Crystal & Space group & Method & Remark & Largest local magnetic moment (spin contribution) [μ_B] \\
\hline
MnZrSr2O6 & Fm-3m & PBEsol & not the ground state & 2.459 \\